| formula | space group | functional | largest electro-optic tensor element rij [pm/V] | (n³r)_max [pm/V] | maximum n³r/ε with ε along the applied field [pm/V] |
|---|---|---|---|---|---|
| ScGaMoO6 | P42nm | DFT (r2SCAN) | 8.98 | 130 | 4.39 |
| Hf7ZrO16 | P1 | DFT (r2SCAN) | 6.82 | 68.5 | 3.03 |
| CdSiAsP | Cc | DFT (r2SCAN) | 4.09 | 140 | 10.8 |
| Ca4OCl6 | P63mc | DFT (r2SCAN) | 0.79 | 4.31 | 0.43 |